According to HSE06, Al on Ge's site in diamond-cubic Ge (Fd-3m) has a net magnetic moment of the defect with charge -1 of 0 Bohr magnetons.
At the HSE06 level, Na on Zn's site next to interstitial Zn in wurtzite ZnO (P63mc) (remark: Na_Zn–Zn_i(+1) has rearranged away from the named sites) shows a net magnetic moment of the defect with charge +1 of 0 Bohr magnetons.
At the HSE06 level, Si on C's site next to interstitial C in 4H-SiC (P63mc) shows a net magnetic moment of the defect with charge 0 of 0 Bohr magnetons.
At the HSE06 level, an oxygen-for-nitrogen substitution (O_{N}) in wurtzite AlN (P6₃mc) shows a net magnetic moment of the defect with charge +1 of 0 Bohr magnetons and a net magnetic moment of the defect with charge -1 of 0 Bohr magnetons.
According to HSE06, a pair made of the magnesium vacancy and a nitrogen-for-oxygen substitution (V_{Mg}–N_{O}) in B1 MgO (remark: N_O–v_Mg(+3) can rearrange into a lower defect; N_O–v_Mg can rearrange into a lower defect) has a net magnetic moment of the defect with charge +3 of 0 Bohr magnetons.